When ZrSnSe4 (space group C2/m) is calculated with PBE+D3(BJ), the conventional cell volume is 302.4 Å³, the number of atoms in the cell is 12 and the volume per atom is 25.20 Å³. We ran DFT-PBEsol on PtGe2 (space group Fm-3m) and found that its conventional cell volume is 215.9 Å³ and its number of atoms in the cell is 12. We ran r²SCAN+rVV10 on KNaAs2Te2O12 (space group P312) and found that its conventional cell volume is 238.3 Å³ and its number of atoms in the cell is 18. We ran SCAN on the sodium mercury chloride Na2HgCl4 (space group Cmmm) and found that its conventional cell volume (Z = 2) is 345.3 Å³ and its volume per atom is 24.67 Å³. We ran DFT-PBEsol on PtRuGeSi (space group Pmc2_1) and found that its conventional cell volume is 116.7 Å³ and its number of atoms in the cell is 8. When Nb3Pt2 intermetallic (space group I4/mmm) is calculated with DFT-r2SCAN, the conventional cell volume (10 atoms) is 170.6 Å³ and the volume per atom is 17.06 Å³. When PtGaAgZn (space group P4mm) is calculated with DFT-r2SCAN, the conventional cell volume (4 atoms) is 63.45 Å³. When NbTa2W3 (space group Cmm2) is calculated with DFT-PBEsol, the conventional cell volume is 198.5 Å³, the number of formula units Z is 2 and the volume per atom is 16.54 Å³. We ran DFT-PBEsol on chalcopyrite AgInSe2 and found that its conventional cell volume is 436.9 Å³ and its number of formula units Z is 4. When ScPtCuGa intermetallic (space group F-43m) is calculated with PET-OMat-S (machine-learned potential), the conventional cell volume is 252.5 Å³, the number of formula units Z is 4 and the volume per atom is 15.78 Å³. We ran DFT-PBEsol on In3Al2N3P2 (space group R3m) and found that its conventional cell volume (hexagonal axes, Z = 3) is 508.6 Å³ and its volume per atom is 16.95 Å³. When LuAlO3 (space group C2/m) is calculated with PET-OMat-S+D3(BJ) (machine-learned potential), the conventional cell volume is 224.5 Å³ and the number of formula units Z is 4.